Computed values

Cs₂Bi₂GeTe₅ (R3m, no. 160) by r²SCAN+rVV10 -> frequency of the softest optical mode at the Brillouin-zone center 20 1/cm, highest Γ-point phonon frequency including LO–TO splitting 156 1/cm, average frequency ω_avg of the polar lattice vibrations 34 1/cm